compound, symmetry, functional, unit cell volume [Å³], number of formula units Z
SrTiO₃, Amm2, PBE+SOC, 122.8, 2